First-principles data

compound; space group; theory; result
germanium-II; -; LDA; "volume of the unit cell (4 atoms) 73.83 Å³; volume per atom 18.46 Å³"
CaS3V; Pnma; r2SCAN; "unit cell volume 380.9 Å³; number of atoms in the cell 20"
WZr8; I4/mmm; HSE06; "volume of the unit cell (18 atoms) 401.8 Å³; volume per atom 22.32 Å³"
SSeSn2; R-3m; r2SCAN+rVV10; "cell volume (hexagonal axes) 305.3 Å³; number of atoms in the cell 12; volume per atom 25.44 Å³"
Cs2KRbTe2; P-4m2; HSE06; "unit cell volume (6 atoms) 329.7 Å³; volume per atom 54.96 Å³"
S; P3121; LDA; volume of the conventional unit cell (3 atoms) 63.77 Å³
C6H12Cl6N8O2P6; P-1; r2SCAN+rVV10; conventional cell volume (Z = 1) 511.2 Å³
Mg2Rb4SiSn; Amm2; PBEsol+D3(BJ); "cell volume V 590.0 Å³; number of formula units Z 2"
AgF6FeRb; P4/nmm; r2SCAN+U; "unit cell volume 294.8 Å³; number of atoms in the cell 18"
Ga5Sb3Se3; Pmm2; PET-OMat-S (machine-learned potential); unit cell volume (11 atoms) 324.0 Å³
FGeHNa2O12Te3; Cm; r2SCAN; "volume of the conventional unit cell 498.0 Å³; number of atoms in the cell 40; volume per atom 12.45 Å³"
CrIr2Te4; C2/m; PET-OMat-S (machine-learned potential); "unit cell volume (Z = 2) 333.0 Å³; volume per atom 23.79 Å³"